DFT results

Q: What does DFT (PBEsol) give for Li2MgI4 (space group P2/m)?
A: The energy relative to the Cmmm order is 53.72 meV/atom.